DFT results

compound; symmetry; theory; remark; result
Ca₂Au₃Zn₄Al; #115; DFT (r2SCAN); -; "E_hull 42 meV per atom; crystal binding energy relative to isolated atoms 2.89 eV atom⁻¹; total DOS at the Fermi energy 0.44 per eV per atom; unrenormalized Sommerfeld coefficient γ0 10.3 mJ/(mol K²); mass density 8.16 g/cm3; ΔEf with SOC -0.511 eV atom⁻¹"
zincblende gallium bismuthide (GaBi); #216; r2SCAN+rVV10; -; "E_hull 5 meV per atom; crystal binding energy relative to isolated atoms 2.78 eV atom⁻¹; total DOS at the Fermi energy 0.05 per eV per atom; unrenormalized Sommerfeld coefficient γ0 0.24 mJ/(mol K²); mass density 7.34 g/cm3; ΔEf with SOC 0.027 eV atom⁻¹"
Pd₆SnSb; #123; DFT (r2SCAN); -; "E_hull 31 meV per atom; crystal binding energy relative to isolated atoms 4.23 eV atom⁻¹; total DOS at the Fermi energy 0.45 per eV per atom; unrenormalized Sommerfeld coefficient γ0 8.56 mJ/(mol K²); mass density 11.32 g/cm3; ΔEf with SOC -0.426 eV atom⁻¹"
Ba₂ScZrS₆; #14; r2SCAN+rVV10; -; "E_hull 88 meV per atom; crystal binding energy relative to isolated atoms 5.38 eV atom⁻¹; total DOS at the Fermi energy 0.79 per eV per atom; unrenormalized Sommerfeld coefficient γ0 18.6 mJ/(mol K²); mass density 4.03 g/cm3"
TiPd₄Zn₃; #51; DFT (r2SCAN); -; "E_hull 20 meV per atom; crystal binding energy relative to isolated atoms 3.78 eV atom⁻¹; total DOS at the Fermi energy 0.36 per eV per atom; unrenormalized Sommerfeld coefficient γ0 6.72 mJ/(mol K²); mass density 9.71 g/cm3"
Rb3CdCr2Cl9; P-3m1; r2SCAN+U+rVV10; -; "E_hull 18 meV per atom; total DOS at the Fermi energy 0.09 per eV per atom; unrenormalized Sommerfeld coefficient γ0 3.1 mJ/(mol K²); mass density 3.45 g/cm3"
ScTiSe3; C2/m; DFT (r2SCAN); -; "E_hull 76 meV per atom; crystal binding energy relative to isolated atoms 4.85 eV atom⁻¹; total DOS at the Fermi energy 0.17 per eV per atom; unrenormalized Sommerfeld coefficient γ0 1.95 mJ/(mol K²); mass density 4.82 g/cm3"
Ti₂MnRh₅; #55; DFT (r2SCAN); -; "E_hull 21 meV per atom; crystal binding energy relative to isolated atoms 5.67 eV atom⁻¹; total DOS at the Fermi energy 0.59 per eV per atom; unrenormalized Sommerfeld coefficient γ0 11.12 mJ/(mol K²); mass density 9.83 g/cm3"
Co₃Ni; #25; DFT (r2SCAN); -; "E_hull 22 meV per atom; crystal binding energy relative to isolated atoms 4.71 eV atom⁻¹; total DOS at the Fermi energy 0.79 per eV per atom; unrenormalized Sommerfeld coefficient γ0 7.48 mJ/(mol K²); mass density 9.22 g/cm3"
CrPd₃Au₁₂; #123; DFT (r2SCAN); -; "E_hull 10 meV per atom; crystal binding energy relative to isolated atoms 3.64 eV atom⁻¹; total DOS at the Fermi energy 0.36 per eV per atom; unrenormalized Sommerfeld coefficient γ0 13.8 mJ/(mol K²); mass density 16.8 g/cm3; ΔEf with SOC -0.092 eV atom⁻¹"
La3Mg4Ge4; Immm; DFT (r2SCAN); -; "E_hull 34 meV per atom; crystal binding energy relative to isolated atoms 3.78 eV atom⁻¹; total DOS at the Fermi energy 0.29 per eV per atom; unrenormalized Sommerfeld coefficient γ0 7.5 mJ/(mol K²); mass density 5.07 g/cm3"
Dy₇Ir₂Te₂; #44; DFT (r2SCAN); 4f levels left out; "E_hull 0.0 meV per atom; total DOS at the Fermi energy 0.59 per eV per atom; unrenormalized Sommerfeld coefficient γ0 15.3 mJ/(mol K²); mass density 10.09 g/cm3; ΔEf with SOC -1.055 eV atom⁻¹"
V8WMo4; Cm; DFT (r2SCAN); -; "E_hull 76 meV per atom; crystal binding energy relative to isolated atoms 5.25 eV atom⁻¹; total DOS at the Fermi energy 0.92 per eV per atom; unrenormalized Sommerfeld coefficient γ0 28.2 mJ/(mol K²); mass density 8.75 g/cm3; ΔEf with SOC -0.029 eV atom⁻¹"
CaLaPdGa; Amm2; DFT (r2SCAN); -; "E_hull 65 meV per atom; crystal binding energy relative to isolated atoms 3.90 eV atom⁻¹; total DOS at the Fermi energy 0.85 per eV per atom; unrenormalized Sommerfeld coefficient γ0 8.04 mJ/(mol K²); mass density 5.70 g/cm3"
AgCu₃V₄O₁₂; #204; DFT (r2SCAN); -; "E_hull 63 meV per atom; crystal binding energy relative to isolated atoms 5.22 eV atom⁻¹; total DOS at the Fermi energy 0.25 per eV per atom; unrenormalized Sommerfeld coefficient γ0 12.0 mJ/(mol K²); mass density 6.05 g/cm3"
NiZn₂; #63; DFT (r2SCAN); -; "E_hull 31 meV per atom; crystal binding energy relative to isolated atoms 2.72 eV atom⁻¹; total DOS at the Fermi energy 0.29 per eV per atom; unrenormalized Sommerfeld coefficient γ0 2.07 mJ/(mol K²); mass density 8.56 g/cm3"